According to DD-RSH-CAM, Zr_Dy in Dy3CuGeSe7 in P63, No. 173 (remark: 4f levels left out) has a transition level above valence band (+1/0) of 1.70 eV and a transition level below conduction band (+1/0) of 0.58 eV.